Computed values

zinc-blende quicklime was studied in AFQMC, where its cell volume equals 143.5 Å³, its number of atoms in the cell equals 8 and its volume per atom equals 17.94 Å³. Within B3LYP, hexagonal Ce3Al is found to have a cell volume of 252.7 Å³, a number of formula units Z of 2 and a volume per atom of 31.59 Å³.